Computed values

DFT-PBEsol gives Na2O in Fm-3m (-3% uniaxial strain along [001]) a lowest optical phonon at the zone centre (negative if imaginary) of 237.4 cm⁻¹, a mean lattice thermal conductivity at 300 K of 8.980 W/(m K), a lattice thermal conductivity across the c axis at 300 K of 9.350 W/(m K), a lattice thermal conductivity along the c axis at 300 K of 8.242 W/(m K) and a mean lattice thermal conductivity at 300 K with a single isotope of each element of 8.982 W/(m K).

DFT-PBEsol gives trigonal GaAl$_2$P$_3$ in P3m1 a lowest optical phonon at the zone centre (negative if imaginary) of 78.49 cm⁻¹, a mean lattice thermal conductivity at 300 K of 44.68 W/(m K), a lattice thermal conductivity across the c axis at 300 K of 50.58 W/(m K), a lattice thermal conductivity along the c axis at 300 K of 32.87 W/(m K) and a mean lattice thermal conductivity at 300 K with a single isotope of each element of 45.70 W/(m K).